amorphous Ta51Ti49 oxide; r2SCAN+rVV10 (remark: a learned potential made the glass; this method failed its lab check; its conductivities tend to be low); thermal conductivity (Allen-Feldman, 300 K) 0.806 W/m-K; thermal diffusivity D at T = 300 K 0.337 mm²/s